DFT results

Calculations on the Ir-Cu compound IrCu (Cmmm) with TPSS yield a cell volume (4 atoms) of 53.81 Å³.

With PET-OMat-S (machine-learned potential), we obtain for the Y-Pd-Ag compound Y₃PdAg₂ (P4/mmm) a cell volume of 140.0 Å³ and a number of atoms in the cell of 6.

With r2SCAN+rVV10, we obtain for vendidaite (Al₂(SO₄)(OH)₃Cl·6H₂O) a cell volume (128 atoms) of 1133 Å³.

Calculations on SrMnAs₂ (strontium manganese arsenide) (P4/nmm) with r2SCAN yield a cell volume of 185.3 Å³, a number of formula units Z of 2 and a volume per atom of 23.16 Å³.